Simulation summary

[r²SCAN] MnWN2 [P63/mmc]: density ρ = 10.98 g cm⁻³, cohesive energy Ec = 5.82 eV/atom
[r²SCAN] K2PtTe [Cmcm]: density ρ = 5.39 g cm⁻³, cohesive energy Ec = 3.18 eV/atom
[PBE] KZr2N3 [#139]: density ρ = 4.58 g cm⁻³, ΔE vs. competing phases = -100 meV per atom, cohesive energy Ec = 6.15 eV/atom
[r²SCAN] Sr4NiGe3O12 [C2/m], no spin: density ρ = 5.90 g cm⁻³, cohesive energy Ec = 5.21 eV/atom
[rev-vdW-DF2] Ta3SeI7 [#186]: density ρ = 7.42 g cm⁻³, ΔE vs. competing phases = -20 meV per atom
[r²SCAN] K7Cu2F11 [#139]: density ρ = 3.10 g cm⁻³, ΔE vs. competing phases = 28 meV per atom, cohesive energy Ec = 3.81 eV/atom, total DOS at the Fermi energy = 0.07 per eV per atom
[r²SCAN+U] CoUO4 [Imma]: density ρ = 8.10 g cm⁻³, ΔE vs. competing phases = 5 meV per atom
[r²SCAN] BaMnRuH6 [#9]: density ρ = 4.83 g cm⁻³, cohesive energy Ec = 3.24 eV/atom